{"compound": "In3GaAsBi3", "space_group": "R3m, rhombohedral", "method": "DFT (PBEsol)", "remark": "doubtful; metallic, and in good metals electrons carry most of the heat; the lattice part leaves out scattering by electrons, so may be too high", "c-axis lattice thermal conductivity at room temperature [W/(m K)]": 1.617}